Calculated properties

Formula  Space group  Case  Functional  Remark  Result
Ba2MnIr3O12  R-3m  -  r²SCAN  -  electrons per atom (filled shells, O 2p) 4.9; band centre from the Fermi level (filled shells, O 2p) -3.71 eV
Ag4Hg3Sn2Se9  P1  free holes  HSE06+SOC  -  Seebeck coefficient at 300 K (doping 1e+18 per cm³) 486 μV/K; Seebeck coefficient at 300 K (doping 1e+19 per cm³) 294 μV/K; Seebeck coefficient at 300 K (doping 1e+20 per cm³) 140 μV/K; Seebeck coefficient at 300 K (doping 1e+21 per cm³) 61 μV/K
NbSbF10  P-1  -  r²SCAN+rVV10 and r²SCAN  -  strongest infrared line 689 cm-1; strongest infrared line's intensity 472 km/mol; total infrared intensity 2858 km/mol; highest polar longitudinal frequency 780 cm-1
C16H9NO2S  P-1  -  r²SCAN+rVV10 shifted to the HSE06 gap  -  calculated onset above band gap 0.10 eV; onset of direct absorption at 10 per μm 3.09 eV; direct absorption at 589 nm 0.00 per μm; efficiency of an ideal solar cell 0.5 μm thick by direct absorption 3.7 %
CaZnSn  P6_3/mmc  -  r²SCAN  -  plasma frequency 1.55 eV; rms Fermi velocity 5.13 ×10⁵ m/s; resistivity times mean free path 123 ×10⁻¹⁶ Ω m²; lowest plasma frequency 0.74 eV; highest plasma frequency 1.83 eV; resistivity times mean free path along best axis 92.8 ×10⁻¹⁶ Ω m²
Ag2CdSiTe2Se2  C2  Fe on Cd's site, in the growth that favours it most  r²SCAN+rVV10 with HSE06 band edges  -  formation energy with Fermi level at valence band top (charge +1) 0.10 eV; formation energy with Fermi level at valence band top (charge 0) 0.25 eV; formation energy with Fermi level at valence band top (charge -1) 1.83 eV
Zr2Si  P4/nmm  -  TM  -  density of states within about 0.2 eV of the Fermi level 0.633 states/eV per atom
BaHgSbH  P3m1  -  r²SCAN+rVV10  -  energy above hull 0.0 meV/atom; cohesive energy 2.71 eV/atom; density 7.52 g/cm³; formation energy with spin-orbit coupling -0.705 eV/atom
MgO  -  complex formed by Ti substituting for Mg and Al substituting for Mg  HSE06  -  binding energy (positive if they attract) (Al_Mg(+1) + Ti_Mg(+2) → Al_Mg–Ti_Mg(+3)) -0.82 eV; binding energy (positive if they attract) (Al_Mg(+1) + Ti_Mg(+1) → Al_Mg–Ti_Mg(+2)) -0.39 eV; binding energy (positive if they attract) (Al_Mg(+1) + Ti_Mg(0) → Al_Mg–Ti_Mg(+1)) 0.01 eV; binding energy (positive if they attract) (Al_Mg(+1) + Ti_Mg(0) + e⁻ → Al_Mg–Ti_Mg(0)) 0.15 eV
Ca2ScPt7P3  I-4m2  (1 1 8) surface  r²SCAN  -  surface energy 1.33 J/m2
FeGe(BO3)2  P-1  -  r²SCAN+U  -  mean spins with what they induce (Fe) 4 μB
Ag3As11  Cm  -  r²SCAN  -  lowest optical phonon at the zone centre (negative if imaginary) 37.60 cm⁻¹
RbLaF4  P4/mmm  -  r²SCAN shifted to the HSE06 gap  -  refractive index at long wavelengths 1.48; electronic permittivity 2.20; refractive index at 589 nm 1.49; birefringence at long wavelengths 0.010; birefringence at 589 nm 0.010; Abbe number 95
RbTlCuAuI4  C2  +1% uniaxial deformation along [100]  r²SCAN  without LO-TO splitting  top optical phonon 243 cm-1
MgPd2PtO6  Cmmm  N on O's site, site 8p at 0.21 0.37 0  r²SCAN with HSE06 band edges  -  unpaired electrons (charge 0) 1; unpaired electrons (charge -1) 0.00
α-quartz SiO2  P3221  C on Si's site next to interstitial O  HSE06  the host may rearrange around C_Si–O_i(+2)  net spin moment (charge +2) 2 μB